DFT results

crystal	method	remark	valence offset (film less substrate) [eV]	conduction offset (film less substrate) [eV]
tetragonal CuInS2 (101) deposited on tetragonal CuAlSe2 (101)	DFT-HSE06	not checked against measurements	-0.02	-1.13
tetragonal TeO2 (100) deposited on monoclinic ScTaO4 (010)	r²SCAN+rVV10 with HSE06 band edges	-	1.06	-0.604